{"formula": "In2 Mg1 Te4", "sg": "I-4, #82", "case": "at 600 K", "xc": "r²SCAN+rVV10", "lattice thermal conductivity κ_L in the a direction [W/mK]": 1.2, "phonon thermal conductivity along b [W/mK]": 1.2, "LTC along the c-axis [W/mK]": 1.5}